First-principles data

Calculations on monoclinic CaSn2F6 (C2/c, No. 15) with r²SCAN yield an electron m* (∥ c) of 1.4 m_e, an effective electron mass along a* of 3.7 m_e and an effective mass of electrons along the crystallographic b axis of 6.2 m_e. Calculations on monoclinic Pb3SnBr6Cl2 (C2/m, No. 12) with r2SCAN+rVV10 yield an effective mass of electrons along the crystallographic b axis of 0.32 m_e, an electron effective mass along a direction 30° from [001] of 0.52 m_e and an electron effective mass at 9° from [101] of 0.86 m_e. Calculations on trigonal KNaPtH6 (P312, No. 149) with r²SCAN yield an electron effective mass in the ab plane of 1.2 m_e and an electron m* (∥ c) of 0.59 m_e. Calculations on LaBSe3 (P21/c) with r²SCAN yield an electron m* at 3° relative to the a axis of 1.6 m_e, an effective mass of electrons along the crystallographic b axis of 1.8 m_e and an effective electron mass at 3° to the ab-plane normal of 8.0 m_e. With r²SCAN, we obtain for monoclinic Cs2Cu2F7 (C2/m, No. 12) an effective mass of electrons along the crystallographic b axis of 20 m_e and a me* (2° from a*) of 23 m_e. With r2SCAN+rVV10, we obtain for monoclinic Ca6AsP2Cl3 (C2/m, No. 12) an electron m* at 3° relative to the a axis of 0.47 m_e, an effective mass of electrons along the crystallographic b axis of 0.48 m_e and an effective electron mass at 3° to the ab-plane normal of 0.50 m_e. With r2SCAN+rVV10, we obtain for rhombohedral C30H41KO6Si (R3m, No. 160) an electron effective mass in the ab plane of 34 m_e. Calculations on tetragonal K5PPo (P4/mmm, No. 123) with r2SCAN+rVV10 yield an electron effective mass in the ab plane of 0.20 m_e and an electron m* (∥ c) of 0.22 m_e. With r2SCAN+rVV10, we obtain for monoclinic As2O2Cl6 (P21/c, No. 14) a me* (8° from a*) of 0.92 m_e, an effective mass of electrons along the crystallographic b axis of 1.3 m_e and an electron effective mass along a direction 8° from [001] of 1.6 m_e. With r2SCAN+rVV10, we obtain for tetragonal KAuTe2 (P4/mbm, No. 127) an electron effective mass in the ab plane of 2.8 m_e and an electron m* (∥ c) of 0.24 m_e. With r2SCAN+rVV10, we obtain for tetragonal LiTlHg2S4 (I-42m, No. 121) an electron effective mass in the ab plane of 0.14 m_e and an electron m* (∥ c) of 0.16 m_e. Calculations on GaPCl (R-3m) with r2SCAN+rVV10 yield an electron effective mass in the ab plane of 0.16 m_e.